Computed values

crystal  symmetry  method  result
TiScBN  Cmcm  r2SCAN  volumetric mass density 4.42 g/cm3; energy relative to competing phases 19 meV/atom; atomization energy per atom 6.44 eV/atom; DOS at EF 0.29 per eV per atom
Cd2P3Cl  C2/c  an optimally tuned hybrid (PBE-based)  optimally tuned αSR 39.0 %; quadratic spread of the Wannier function used to tune the functional 1.52 Å²